| Formula | Space group | Method | Magnetic moment [μB per atom] |
|---|---|---|---|
| Bi3Pd2Ca3 | Cmcm, orthorhombic | r2SCAN+rVV10 | 0.00 |
| D022 vanadium trialuminide | I4/mmm, tetragonal | BEEF-vdW | 0.00 |